{"compound": "C4H4CaO6", "space_group": "C2/c", "method": "HSE06 hybrid DFT", "calculated least direct gap [eV]": 6.37, "calculated band gap with spin-orbit coupling [eV]": 6.31}
{"compound": "Bi3CrSe6", "space_group": "P21/m", "method": "r²SCAN+rVV10", "bulk over shear modulus": 2.56, "longitudinal sound speed [km/s]": 2.83, "transverse sound speed [km/s]": 1.43, "mean sound speed [km/s]": 1.61, "Debye temperature [K]": 159, "minimum lattice thermal conductivity [W/(m K)]": 0.35}
{"compound": "LiCuInAlTe4", "space_group": "I-4", "system": "+3% [110] uniaxial strain, lateral dimensions fixed", "method": "r2SCAN meta-GGA", "energy relative to the unstrained cell [meV/atom]": 5.443, "uniaxial stress, positive in tension [GPa]": 1.869}
{"compound": "Al10Ge2O19", "space_group": "P1", "method": "r2SCAN meta-GGA", "depth of the self-trapped hole's level [eV]": 2.91, "hole self-trapping energy [eV]": 1.247}
{"compound": "Al2TiO5", "space_group": "Cmc21", "system": "electrons in the conduction band", "method": "r²SCAN + spin-orbit coupling", "Seebeck coefficient at 600 K (doping 1e+18 per cm³) [μV/K]": -799, "Seebeck coefficient at 600 K (doping 1e+19 per cm³) [μV/K]": -600, "Seebeck coefficient at 600 K (doping 1e+20 per cm³) [μV/K]": -402, "Seebeck coefficient at 600 K (doping 1e+21 per cm³) [μV/K]": -204}
{"compound": "SrS3", "space_group": "Aea2", "system": "+1.2% (001) biaxial strain", "method": "DFT (PBEsol)", "remark": "doubtful: two programs disagree under PBEsol", "electron effective mass [electron masses]": 0.68}
{"compound": "Tl2Cu2AuBr6", "space_group": "P-1", "method": "HSE06 hybrid DFT", "calculated least direct gap [eV]": 0.92, "calculated band gap with spin-orbit coupling [eV]": 0.84}
{"compound": "La2PdAs", "space_group": "Cmcm", "method": "DFT (PBEsol)", "volume [Å³ per atom]": 27}